{"formula": "beta-cadmium diphosphide", "sg": "P4_32_12", "case": "Se replacing P (Se_P), site 8b at 0.02 0.02 0.63, in the growth that favours it most", "xc": "r²SCAN with HSE06 band edges", "remark": "further charges may be stable", "defect formation energy at the valence band maximum (q = +1) [eV]": 0.40, "defect formation energy at the valence band maximum (q = 0) [eV]": 1.98, "defect formation energy at the valence band maximum (q = -1) [eV]": 3.54}